Sn<sub>3</sub>GeO<sub>8</sub> (0 0 1) (space group Immm)
functional: band alignment in G0W0 (on r2SCAN's bands)
remark: about 0.3 eV more on a face of like energy
surface G₀W₀ ionization energy (IE) of the lowest-energy facet: 9.19 eV
E<sub>vac</sub> − E<sub>CBM</sub> (G_0W_0): 6.21 eV

Li<sub>2</sub>CaS<sub>2</sub> (0001) (space group P-3m1)
functional: band alignment in G0W0 (on r2SCAN's bands)
surface G₀W₀ ionization energy (IE) of the lowest-energy facet: 5.79 eV
G0W0 electron affinity of the most stable surface: 0.31 eV